First-principles data

## Ba2Cu2NpSe5 in C2/m
r2SCAN+rVV10 results
average volume of barium atoms by Bader partitioning: 26.5 Å^3
average volume of copper atoms by Bader partitioning: 14.4 Å^3
average volume of neptunium atoms by Bader partitioning: 20.1 Å^3
average volume of selenium atoms by Bader partitioning: 31.1 Å^3

## KInMo2O8 in Pnma
r2SCAN shifted to the HSE06 gap results
static refractive index n(0): 1.90
optical permittivity ε_opt: 3.61
refractive index at a wavelength of 589 nm: 1.94
optical birefringence (λ → ∞): 0.039
Δn(589 nm): 0.041
Abbe number (νd): 31

## (NO2)OsF6 in Cmmm
r2SCAN+rVV10 results
magnitude of the O quadrupole coupling constant: 7.90 MHz
O NQR frequency ν_NQR (highest line): 2.37 MHz

## PbMg(SO4)2 in C2/m
r²SCAN results
mh* (∥ b): 1.8 m_0
effective mass of holes at an angle of 20° to [10−1]: 3.2 m_0
valence-band hole effective mass at an angle of 21° to the reciprocal axis c*: 6.6 m_0

## (101)-oriented MoPt5Cu4 surface in P4/mmm, 8.2 Å slab
HSE06 results
calculated band gap Eg: 0.00 eV

## SrIrGe3 in I4mm
r²SCAN results
5d orbital population per Ir atom (occupied states): 8.2
EF-referenced center of mass of the occupied Ir 5d partial DOS: -3.05 eV
4s orbital population per Ge atom (occupied states): 1.5
EF-referenced center of mass of the occupied Ge 4s partial DOS: -8.45 eV
4p orbital population per Ge atom (occupied states): 2.8
EF-referenced center of mass of the occupied Ge 4p partial DOS: -3.30 eV

## Pt2Si–BP(001) interface
r2SCAN with HSE06 band edges results
remark: this method failed a lab check: a barrier's change between two contacts on one III–V crystal; this method failed a lab check: a barrier's change between two nitrides or other such compounds on Si or Ge
electron injection barrier: 1.37 eV
hole injection barrier: 0.58 eV

## FrTlNiF6 in Imma
HSE06 results
calculated band gap Eg: 3.09 eV